Calculations on BaPt4Ge12 (Im-3) with DFT (r2SCAN) yield a vibrational contribution to the free energy at 50 K of 25 meV atom⁻¹, a vibrational contribution to the free energy at 100 K of 20 meV atom⁻¹, a vibrational contribution to the free energy at 200 K of -3 meV atom⁻¹, a vibrational contribution to the free energy at 298 K of -37 meV atom⁻¹, a vibrational contribution to the free energy at 600 K of -185 meV atom⁻¹ and a vibrational contribution to the free energy at 1000 K of -441 meV atom⁻¹. Calculations on Na2CuSbS3 (P2_1/c) with DFT (r2SCAN) yield a vibrational contribution to the free energy at 50 K of 30 meV atom⁻¹, a vibrational contribution to the free energy at 100 K of 25 meV atom⁻¹, a vibrational contribution to the free energy at 200 K of 4 meV atom⁻¹, a vibrational contribution to the free energy at 298 K of -27 meV atom⁻¹, a vibrational contribution to the free energy at 600 K of -168 meV atom⁻¹ and a vibrational contribution to the free energy at 1000 K of -413 meV atom⁻¹. With r2SCAN+rVV10, we obtain for TaOI2 (C2/m) a vibrational contribution to the free energy at 50 K of 34 meV atom⁻¹, a vibrational contribution to the free energy at 100 K of 29 meV atom⁻¹, a vibrational contribution to the free energy at 200 K of 8 meV atom⁻¹, a vibrational contribution to the free energy at 298 K of -25 meV atom⁻¹, a vibrational contribution to the free energy at 600 K of -165 meV atom⁻¹ and a vibrational contribution to the free energy at 1000 K of -409 meV atom⁻¹. Calculations on GeAs2-type silicon diphosphide with r2SCAN+rVV10 yield a vibrational contribution to the free energy at 50 K of 58 meV atom⁻¹, a vibrational contribution to the free energy at 100 K of 57 meV atom⁻¹, a vibrational contribution to the free energy at 200 K of 47 meV atom⁻¹, a vibrational contribution to the free energy at 298 K of 30 meV atom⁻¹, a vibrational contribution to the free energy at 600 K of -62 meV atom⁻¹ and a vibrational contribution to the free energy at 1000 K of -239 meV atom⁻¹. Calculations on sodium yttrium pyrophosphate (P2_1) with DFT (r2SCAN) yield a vibrational contribution to the free energy at 50 K of 88 meV atom⁻¹, a vibrational contribution to the free energy at 100 K of 86 meV atom⁻¹, a vibrational contribution to the free energy at 200 K of 76 meV atom⁻¹, a vibrational contribution to the free energy at 298 K of 61 meV atom⁻¹, a vibrational contribution to the free energy at 600 K of -20 meV atom⁻¹ and a vibrational contribution to the free energy at 1000 K of -179 meV atom⁻¹. Calculations on HfSn2 (P6_222) with DFT (r2SCAN) yield a vibrational contribution to the free energy at 50 K of 21 meV atom⁻¹, a vibrational contribution to the free energy at 100 K of 15 meV atom⁻¹, a vibrational contribution to the free energy at 200 K of -11 meV atom⁻¹, a vibrational contribution to the free energy at 298 K of -48 meV atom⁻¹, a vibrational contribution to the free energy at 600 K of -206 meV atom⁻¹ and a vibrational contribution to the free energy at 1000 K of -476 meV atom⁻¹. With DFT (r2SCAN), we obtain for BaAl2GeS6 (P1) a vibrational contribution to the free energy at 50 K of 44 meV atom⁻¹, a vibrational contribution to the free energy at 100 K of 41 meV atom⁻¹, a vibrational contribution to the free energy at 200 K of 25 meV atom⁻¹, a vibrational contribution to the free energy at 600 K of -118 meV atom⁻¹ and a vibrational contribution to the free energy at 1000 K of -333 meV atom⁻¹. Calculations on alumina (C2/m) with DFT (r2SCAN) yield a vibrational contribution to the free energy at 50 K of 93 meV atom⁻¹, a vibrational contribution to the free energy at 100 K of 93 meV atom⁻¹, a vibrational contribution to the free energy at 200 K of 89 meV atom⁻¹, a vibrational contribution to the free energy at 298 K of 81 meV atom⁻¹, a vibrational contribution to the free energy at 600 K of 25 meV atom⁻¹ and a vibrational contribution to the free energy at 1000 K of -102 meV atom⁻¹. Calculations on ordered Cs0.5Li0.5F (C2/c) with DFT (r2SCAN) yield a vibrational contribution to the free energy at 50 K of 43 meV atom⁻¹, a vibrational contribution to the free energy at 100 K of 39 meV atom⁻¹, a vibrational contribution to the free energy at 200 K of 20 meV atom⁻¹, a vibrational contribution to the free energy at 298 K of -8 meV atom⁻¹, a vibrational contribution to the free energy at 600 K of -134 meV atom⁻¹ and a vibrational contribution to the free energy at 1000 K of -359 meV atom⁻¹. Calculations on Cs5CdNi4F15 (P6_3/mmc) with r2SCAN+U yield a vibrational contribution to the free energy at 50 K of 39 meV atom⁻¹, a vibrational contribution to the free energy at 100 K of 35 meV atom⁻¹, a vibrational contribution to the free energy at 200 K of 17 meV atom⁻¹, a vibrational contribution to the free energy at 298 K of -10 meV atom⁻¹, a vibrational contribution to the free energy at 600 K of -135 meV atom⁻¹ and a vibrational contribution to the free energy at 1000 K of -360 meV atom⁻¹. Calculations on CsRbTeSe (P3m1) with r2SCAN+rVV10 yield a vibrational contribution to the free energy at 50 K of 11 meV atom⁻¹, a vibrational contribution to the free energy at 100 K of 0.0 meV atom⁻¹, a vibrational contribution to the free energy at 200 K of -39 meV atom⁻¹, a vibrational contribution to the free energy at 298 K of -90 meV atom⁻¹, a vibrational contribution to the free energy at 600 K of -290 meV atom⁻¹ and a vibrational contribution to the free energy at 1000 K of -616 meV atom⁻¹.